First-principles data

When the 99Ru Mössbauer spectrum of Sr2RuPtIn4 (No. 38) is calculated with r2SCAN, the isomeric shift of ruthenium referred to Ru metal is -0.45 mm/s, the Ru Mössbauer quadrupole coupling constant e²qQ is -0.35 mm/s, the electric field gradient (EFG) V_zz at ruthenium nuclei is -4.58 ×10²¹ V/m² and the EFG asymmetry parameter η at the Ru site is 0.39.

When the 99Ru Mössbauer spectrum of V2NiRu (P4/mmm) is calculated with r2SCAN, the isomeric shift of ruthenium referred to Ru metal is 0.21 mm/s, the Ru Mössbauer quadrupole coupling constant e²qQ is 0.34 mm/s, the electric field gradient (EFG) V_zz at ruthenium nuclei is 4.36 ×10²¹ V/m² and the EFG asymmetry parameter η at the Ru site is 0.06.